Computed values

With DFT (r2SCAN), we obtain for K5TcO6 (C2/m) a unit cell volume (24 atoms) of 393.8 Å³. Calculations on SrCaFe4O7 (Cc, no. 9) with r2SCAN+U yield a unit cell volume of 705.1 Å³ and a number of atoms in the cell of 52. With r2SCAN+rVV10, we obtain for TlLaTeSe (R3m) a unit cell volume (hexagonal axes) of 413.0 Å³ and a number of formula units Z of 3. Calculations on GeSi2 (Imma) with PET-OMAD-S (machine-learned potential) yield a unit cell volume (12 atoms) of 249.8 Å³ and a volume per atom of 20.81 Å³. Calculations on LiTiRhGe (F-43m, no. 216) with PET-OMAD-S (machine-learned potential) yield a unit cell volume (Z = 4) of 214.9 Å³ and a volume per atom of 13.43 Å³. With DFT (PBEsol), we obtain for Zn2TiGeO6 (R3, no. 146) a unit cell volume (hexagonal axes) of 295.3 Å³ and a number of formula units Z of 3. Calculations on ZrSeS (P2/m, no. 10) with r2SCAN+rVV10 yield a unit cell volume (Z = 4) of 286.7 Å³. With DFT (r2SCAN), we obtain for NbMnCo2 (Fm-3m) a unit cell volume of 212.2 Å³ and a number of atoms in the cell of 16. With DFT (r2SCAN), we obtain for HfScLiCuSn4 (Pmm2, no. 25) a unit cell volume (8 atoms) of 163.0 Å³. Calculations on lacunar spinel GaMo4S8 (F-43m, no. 216) with DFT (PBE) yield a unit cell volume (Z = 4) of 945.4 Å³. With DFT (r2SCAN), we obtain for Cr5S8 (C2/m, no. 12) a unit cell volume of 451.4 Å³ and a number of atoms in the cell of 26. With SevenNet-0 (machine-learned potential), we obtain for MgCdZn2S4 (P3m1, no. 156) a unit cell volume of 179.0 Å³, a number of atoms in the cell of 8 and a volume per atom of 22.38 Å³. Calculations on Pd6SbTe2 (I4mm) with DFT (r2SCAN) yield a unit cell volume (Z = 2) of 345.4 Å³ and a volume per atom of 19.19 Å³. With DFT (r2SCAN), we obtain for Mo3Re (Fm-3m, no. 225) a unit cell volume of 246.6 Å³ and a number of formula units Z of 4. Calculations on B2 TiRu (Pm-3m, no. 221) with MACE-MPA-0 (machine-learned potential) yield a unit cell volume (Z = 1) of 29.13 Å³. Calculations on Cr3B4 (Immm) with optB86b-vdW yield a unit cell volume of 111.1 Å³ and a number of formula units Z of 2.